Calculated properties

compound & symmetry & system & functional & resistivity times mean free path, ρλ (along c) [10⁻¹⁶ Ω m²] \\
\hline
GeSiC & P3m1 & - & PBEsol & 20.17 \\
PtTiY & P4/nmm & constrained to the YScPt lattice & PBEsol & 19.45 \\
Pt$_{2}$InTe$_{3}$ & P$\bar{3}$m1 & - & r2SCAN & 15.77 \\